Calculated properties

Compound & Symmetry & System & Method & Result \\
\hline
BaSr2CaSb2O & I4mm & electrons & HSE06 with spin–orbit coupling & thermoelectric power (TEP) at 900 K with doping of 1e+18 per cubic centimetre -495 μV K⁻¹; thermoelectric power (TEP) at 900 K with doping of 1e+19 per cubic centimetre -300 μV K⁻¹; thermoelectric power (TEP) at 900 K with doping of 1e+20 per cubic centimetre -131 μV K⁻¹ \\
RbLi2Br2Cl & Cmcm, orthorhombic & - & hybrid DFT (HSE06) & computed smallest valence-to-conduction band separation at the same k-point 5.87 eV; computed Eg^SOC 5.73 eV \\